DFT results

PET-OMAD-S (machine-learned potential) gives CdSn3S2Se2 (R-3m) a unit cell volume (hexagonal axes) of 572.8 Å³ and a number of formula units Z of 3. r2SCAN gives Fr2MnCl6 (Fm-3m) a unit cell volume of 1147 Å³ and a number of formula units Z of 4. PBEsol predicts that Y2VCu3 (R-3m) has a cell volume V (hexagonal axes) of 307.1 Å³ and a number of formula units Z of 3. r2SCAN gives La3Tm3AuBi2 (P-62m) a unit cell volume (Z = 1) of 275.7 Å³. r2SCAN predicts that Sr2CuCrO3S (P4/nmm) has a cell volume of 233.4 Å³, a number of formula units Z of 2 and a volume per atom of 14.59 Å³. AM05 gives LiCaPb (P-6m2) a cell volume V of 229.8 Å³ and a number of formula units Z of 3. r2SCAN predicts that KLiBe2F6 (C2/c) has a volume of the conventional unit cell of 442.4 Å³, a number of formula units Z of 4 and a volume per atom of 11.06 Å³. GAM predicts that YCuSeTe (R-3m) has a volume of the conventional unit cell (hexagonal axes, 24 atoms) of 730.8 Å³.